Calculated properties

| Formula | Symmetry | Case | Theory | Remark | Result |
|---|---|---|---|---|---|
| BeSiAsP | Cc | - | r2SCAN | - | powder d_eff 19.7 pm/V; max. d_SHG (all polarizations parallel) 31.0 pm/V; Miller's delta 0.036 pm/V |
| Al3GaSb3As | Pmm2 | (100) in-plane biaxial strain of -0.75% | r2SCAN | - | lowest zone-centre optic mode frequency (negative when imaginary) 64.33 cm-1 |
| a-Zr–La–B (67 at.% Zr, 14 at.% La and 19 at.% B) | - | - | r2SCAN | a learned potential made the glass | density 6.306 g/cm^3; ΔE_form -0.020 eV/atom |
| CdCa2N2 | I4/mmm | - | r2SCAN shifted to the HSE06 gap | - | zero-frequency electronic refractive index 2.54; clamped-ion dielectric permittivity ε(∞) 6.43; index of refraction at 589 nm 2.93; long-wavelength birefringence 0.586; refractive-index anisotropy at 589 nm 0.861; threshold energy for direct absorption of 1 per micrometer 2.07 eV |
| Cd3MgS4 | P-43m | point defect Cd_Mg, optimal growth conditions for forming the defect | r2SCAN+rVV10 with HSE06 band edges | - | E_f(q = +2, EF = E_VBM) 0.45 eV; E_f(q = 0, EF = E_VBM) -0.07 eV |
| TaNbIrPt | Pmmm | - | r2SCAN | - | platinum 5d occupation number per atom 8.8; occupied Pt 5d band centre relative to EF -4.30 eV |
| AgMg3Ca2 | R-3m | - | r2SCAN+SOC | doubtful: it includes the strain energy of another functional's geometry | heat of formation -0.17 eV/atom |
| Cu2B2Se3S | C2 | - | r2SCAN, without spin-orbit coupling, over all directions | - | electron band mass 0.45 m_0 |
| ZnPSeS2 | C2/m | CB electrons | HSE06 + spin-orbit coupling | - | Seebeck coefficient at 900 K and a carrier concentration of 1e+18 cm⁻³ -553 uV/K; Seebeck coefficient at 900 K and a carrier concentration of 1e+19 cm⁻³ -362 uV/K; Seebeck coefficient at 900 K and a carrier concentration of 1e+20 cm⁻³ -213 uV/K; Seebeck coefficient at 900 K and a carrier concentration of 1e+21 cm⁻³ -131 uV/K |
| HfCu2TeSe2 | C2/m | - | r2SCAN | - | energy offset between the first and second valence bands 0.23 eV |
| AgCeRbS3 | Cmcm | - | r2SCAN+rVV10 | - | hole effective mass along the a axis 1.1 m_0; hole effective mass along the c axis 2.3 m_0; hole effective mass along b 3.5 m_0 |
| Ir2RhLa | R-3m | - | r2SCAN | - | lanthanum 5d occupation number per atom 2.2; occupied La 5d band centre relative to EF -2.85 eV; lanthanum 4f occupation number per atom 0.2; occupied La 4f band centre relative to EF -1.86 eV; rhodium 4d occupation number per atom 8.2; occupied Rh 4d band centre relative to EF -2.49 eV |